Calculated properties

1. Ti₄InC₂O (P6̄m2): MACE-MPA-0 (machine-learned potential) volume of the conventional unit cell 101.0 Å³, number of formula units Z 1
2. NaPbBi (Cmmm): r2SCAN+rVV10 unit-cell volume 345.7 Å³, number of formula units Z 4
3. Nb₃Co₂In₃ (P6̄2m): LDA (remark: doubtful) unit cell volume 130.3 Å³, number of atoms in the cell 8
4. Cd₃N₂ (P6₃/mmc): PBEsol unit cell volume (Z = 2) 160.2 Å³
5. WOF₂ (C2/m): r2SCAN+rVV10 cell volume V (16 atoms) 195.0 Å³
6. Y2AlGaO6 (P21/c): HSE06 unit cell volume 211.0 Å³, number of atoms in the cell 20
7. GaTi₂VO₈ (Cmce): r2SCAN+rVV10 cell volume 976.3 Å³, number of atoms in the cell 96, volume per atom 10.17 Å³
8. Na₂CdGe₂S₆ (Cc): r²SCAN volume of the conventional unit cell 1077 Å³, number of atoms in the cell 44
9. NaBaNb2O6 (P4/mmm): PBEsol cell volume V (10 atoms) 129.3 Å³
10. Hf₂NbCN₂ (P3̄m1): LDA unit cell volume (Z = 1) 66.85 Å³
11. LuSi₂ (Cmcm): r²SCAN unit cell volume (12 atoms) 223.7 Å³, volume per atom 18.64 Å³
12. Gd2Ni (R-3m): r²SCAN unit cell volume (hexagonal axes) 239.1 Å³, number of formula units Z 3, volume per atom 26.57 Å³
13. SrMg₆Al₂ (P4/mmm): r2SCAN+rVV10 unit-cell volume 217.8 Å³, number of formula units Z 1
14. CsSbO₂ (C2/c): B3PW91 volume of the unit cell (Z = 4) 403.9 Å³
15. Fe5ZnO8 (F-43m): MACE-MPA-0 (machine-learned potential) unit-cell volume 645.6 Å³, number of atoms in the cell 56
16. LaMnNi4 (Cccm): r²SCAN unit cell volume 354.7 Å³, number of formula units Z 4
17. PbSi6CGe6 (R3m): PBEsol unit cell volume (hexagonal axes, Z = 3) 875.6 Å³
18. MnZnS₂ (P4/mmm): PET-OMat-S (machine-learned potential) cell volume V (Z = 1) 67.94 Å³
19. tetragonal CsN₃: r2SCAN+rVV10 cell volume 335.4 Å³, number of formula units Z 4, volume per atom 20.96 Å³
20. Li2TlAsCl6 (R-3): r²SCAN conventional cell volume (hexagonal axes) 802.9 Å³, number of formula units Z 3
21. Hf5CN4 (I4/mmm): PBEsol volume of the conventional unit cell (Z = 2) 231.5 Å³
22. Ta₃MoC₄ (Pm3̄m): HSE06 unit cell volume 86.35 Å³, number of atoms in the cell 8, volume per atom 10.79 Å³
23. Au₃Ag (Pmm2): PBEsol volume of the unit cell 67.67 Å³, number of atoms in the cell 4, volume per atom 16.92 Å³
24. Cs₂FeCdGe₆N₆ (Fm3̄m): MACE-MPA-0 (machine-learned potential) cell volume V (64 atoms) 2059 Å³, volume per atom 32.17 Å³